First-principles data

BiGaSe2Te in Cm was studied in optB88-vdW, where its cell volume V equals 626.9 Å³, its number of formula units Z equals 4 and its volume per atom equals 31.34 Å³.
Cs2LiSbCl6 in Fm-3m was studied in DFT (LDA), where its cell volume (40 atoms) equals 1053 Å³.